triclinic C18H32CuN2O8P2 (space group P-1) / HSE06 hybrid DFT / calculated band gap E_g 3.7 eV
tetragonal B1 Mg2 Pt5 (space group I4mm) / r2SCAN meta-GGA / CIE L* 81 / a* value -2 / b* coordinate in CIELAB colour space 6 / chroma (C*_ab) 6